Simulation summary

## Mg$_3$P$_8$Si$_6$ (P4$_3$32, No. 212)
r²SCAN+rVV10 results
calculated least direct gap: 2.21 eV

## AgBr$_6$CuRb$_2$ (I4/mmm, No. 139)
r²SCAN+rVV10 results
density: 4.79 g/cm³
energy above competing phases: -2 meV/atom
cohesive energy: 2.84 eV/atom
states at Fermi level: 0.23 per eV per atom